Calculations on YBiO3 in #161 (temp. 300 K) with DFT-r2SCAN yield a median heat-carrier MFP of 35 nm, a median group velocity of heat-carrying phonons of 2.1 km s⁻¹ and a κ-weighted median phonon relaxation time of 18 ps.
Calculations on the (100) surface of BaNi2Ga2 in I4/mmm (10.4 Å film) with DFT-r2SCAN yield an electron work function of 3.2 eV.